Simulation summary

| Formula | Space group | Theory | Remark | Result |
|---|---|---|---|---|
| cubic cesium strontium chloride | Pm-3m | DFT (r2SCAN) | - | unit cell volume 182.1 Å³; number of atoms in the cell 5 |
| GaAuF4 | Cmmm | PBE+D3(BJ) | - | unit cell volume (Z = 2) 183.2 Å³; volume per atom 15.27 Å³ |
| AlMgNaO3 | C2/c | DFT (r2SCAN) | - | unit cell volume (Z = 4) 271.7 Å³ |
| ScIr2Sb | I4/mmm | DFT (r2SCAN) | - | unit cell volume (8 atoms) 132.9 Å³; volume per atom 16.61 Å³ |
| Sn4Ni3 | P-1 | r2SCAN+rVV10 | - | unit cell volume 122.5 Å³; number of formula units Z 1; volume per atom 17.50 Å³ |
| B1 lithium fluoride | - | optB88-vdW | - | unit cell volume (Z = 4) 66.44 Å³ |
| BiHfSc | P4/nmm | PET-OMAD-S (machine-learned potential) | - | unit cell volume (Z = 2) 140.4 Å³; volume per atom 23.40 Å³ |
| GaNiRuV | I-4m2 | DFT (PBEsol) | - | unit cell volume (Z = 2) 100.1 Å³; volume per atom 12.51 Å³ |
| SnZnAsP | I212121 | DFT (r2SCAN) | - | unit cell volume 382.2 Å³; number of formula units Z 4 |
| IrPdGe | P4/nmm | DFT (r2SCAN) | - | unit cell volume (Z = 2) 94.77 Å³ |
| 1T-ZrSe2 | P-3m1 | GFN1-xTB (tight binding) | doubtful: it relaxed to a cell whose proportions differ from the given one's by over 8% | unit cell volume (3 atoms) 73.26 Å³ |
| Zr2Hf2Se3STe4 | Cm | r2SCAN+D3(BJ) | - | unit cell volume 661.9 Å³; number of formula units Z 2 |
| Fe6BSi2 | P-62m | DFT (r2SCAN) | - | unit cell volume (Z = 1) 96.36 Å³ |
| hexagonal Mn3Sn | P63/mmc | DFT (PBEsol) | - | unit cell volume 105.9 Å³; number of atoms in the cell 8; volume per atom 13.24 Å³ |
| H4NF-III | - | hybrid DFT (HSE06) | - | unit cell volume (6 atoms) 35.59 Å³ |
| Co3Ta | Fmmm | DFT (PBEsol) | - | unit cell volume (Z = 4) 188.3 Å³ |
| zinc-blende lead(II) sulfide | - | TPSS | - | unit cell volume 293.2 Å³; number of atoms in the cell 8 |
| GaAlIn2P2Sb2 | Cm | DFT (PBEsol) | - | unit cell volume 429.2 Å³; number of atoms in the cell 16 |
| PaTlCs2S4 | P2/m | r2SCAN+rVV10 | - | unit cell volume (Z = 1) 255.5 Å³ |
| Au3Cu | P63/mmc | DFT (PBEsol) | - | unit cell volume 125.5 Å³; number of atoms in the cell 8 |
| Sc2Ba3S6 | I4/mmm | PET-MAD-S 1.6 (machine-learned potential) | - | unit cell volume (22 atoms) 612.0 Å³ |
| GaEuO3 | Pnma | DFT (r2SCAN) | - | unit cell volume (20 atoms) 225.6 Å³; volume per atom 11.28 Å³ |
| TiHf3 | Pm-3m | LAK | - | unit cell volume (4 atoms) 89.19 Å³ |
| LuHBr2 | R3m | r2SCAN+rVV10 | - | unit cell volume (hexagonal axes, 12 atoms) 250.6 Å³ |